When Ca2 Pd2 Si1 (space group C2/c, no. 15) is calculated with DFT-r2SCAN, the magnitude of CQ(Pd) is 214 MHz, the highest-frequency Pd NQR line is 59.2 MHz, the EFG Vzz (Si) is -1.84 ×10²¹ V/m² and the EFG asymmetry parameter η at the Si site is 0.03.

When ScZn4Ga (space group P6/mmm) is calculated with DFT-r2SCAN, the magnitude of CQ(Zn) is 17.3 MHz, the highest-frequency Zn NQR line is 5.18 MHz, the EFG Vzz (Ga) is -7.10 ×10²¹ V/m², the EFG asymmetry parameter η at the Ga site is 0.00, the magnitude of CQ(Ga) is 29.4 MHz and the highest-frequency Ga NQR line is 14.7 MHz.

When K2Zr(C2O4)3·2H2O (space group C2/c) is calculated with r2SCAN+rVV10, the magnitude of CQ(Zr) is 17.0 MHz and the highest-frequency Zr NQR line is 4.88 MHz.

We ran DFT-r2SCAN on ZrCuAuAl (space group P63mc) and found that its magnitude of CQ(Cu) is 3.54 MHz, its highest-frequency Cu NQR line is 1.77 MHz, its EFG Vzz (Al) is 2.12 ×10²¹ V/m², its EFG asymmetry parameter η at the Al site is 0.00, its magnitude of CQ(Al) is 7.50 MHz and its highest-frequency Al NQR line is 2.25 MHz.